Pd$_{4}$S in P$\bar{4}$2$_{1}$c, tetragonal, dilute La dopant on a Pd site (La$_\text{Pd}$) | DFT (r2SCAN) | enthalpy of solution at saturation 2.01 eV | misfit volume ΔV 17.5 Å³ per solute atom
ScMn$_{6}$Sn$_{6}$ in P6/mmm, hexagonal, copper dissolved at low concentration | DFT (r2SCAN) (remark: it replaces Mn) | enthalpy of solution at saturation 0.68 eV | misfit volume ΔV -1.3 Å³ per solute atom
B2 NiAl in Pm-3m, dilute Mo solute | DFT (r2SCAN) (remark: it replaces Ni) | enthalpy of solution at saturation 1.24 eV | misfit volume ΔV 8.3 Å³ per solute atom
inverse perovskite Sc$_{3}$InN, zinc dissolved at low concentration | DFT (r2SCAN) (remark: it replaces In) | enthalpy of solution at saturation -0.13 eV | misfit volume ΔV -4.3 Å³ per solute atom
Mo$_{2}$C in P$\bar{3}$1m, trigonal, chromium dissolved at low concentration | DFT (r2SCAN) (remark: it replaces Mo) | enthalpy of solution at saturation 0.28 eV | misfit volume ΔV -2.0 Å³ per solute atom | impurity magnetic moment 2.1 μB
B1 ScS, aluminum dissolved at low concentration | DFT (r2SCAN) (remark: it replaces S) | enthalpy of solution at saturation 0.93 eV | misfit volume ΔV 8.9 Å³ per solute atom
Pd$_{8}$Te in I4/mmm, tetragonal, copper dissolved at low concentration | DFT (r2SCAN) (remark: it replaces Te) | enthalpy of solution at saturation -0.04 eV | misfit volume ΔV -8.7 Å³ per solute atom
tetragonal W$_{5}$Si$_{3}$, phosphorus dissolved at low concentration | DFT (r2SCAN) (remark: it replaces Si) | enthalpy of solution at saturation 0.85 eV | misfit volume ΔV -1.2 Å³ per solute atom
hexagonal Sb2Te in P-3m1, dilute Ta solute | r²SCAN+rVV10 (remark: it replaces Sb) | enthalpy of solution at saturation 1.32 eV | misfit volume ΔV -8.1 Å³ per solute atom | impurity magnetic moment 1.0 μB
Mn$_{2}$CoGe in Imm2, orthorhombic, barium dissolved at low concentration | DFT (r2SCAN) (remark: it replaces Mn) | enthalpy of solution at saturation 6.11 eV | misfit volume ΔV 28.9 Å³ per solute atom
cubic perovskite SrNbO$_{3}$, chromium dissolved at low concentration | DFT (r2SCAN) (remark: it replaces Nb) | enthalpy of solution at saturation 0.18 eV | misfit volume ΔV -7.2 Å³ per solute atom | impurity magnetic moment 2.3 μB
Bi$_{8}$Se$_{9}$ in R$\bar{3}$m, rhombohedral, dilute F dopant on a Se site (F$_\text{Se}$) | r²SCAN+rVV10 | enthalpy of solution at saturation 1.25 eV | misfit volume ΔV -12.5 Å³ per solute atom
L12 Cu$_{3}$Ag, aluminum dissolved at low concentration | DFT (r2SCAN) (remark: it replaces Ag) | enthalpy of solution at saturation -0.21 eV | misfit volume ΔV -3.3 Å³ per solute atom
LaRu2As2 in I4/mmm, dilute Ir solute | DFT (r2SCAN) (remark: it replaces Ru) | enthalpy of solution at saturation 0.42 eV | misfit volume ΔV 0.0 Å³ per solute atom
MgPd$_{2}$Sb in Fm$\bar{3}$m, cubic, nickel dissolved at low concentration | DFT (r2SCAN) (remark: it replaces Pd) | enthalpy of solution at saturation 0.55 eV | misfit volume ΔV -4.8 Å³ per solute atom
WC-type ZrTe, aluminum dissolved at low concentration | DFT (r2SCAN) (remark: it replaces Te) | enthalpy of solution at saturation 1.82 eV | misfit volume ΔV -2.4 Å³ per solute atom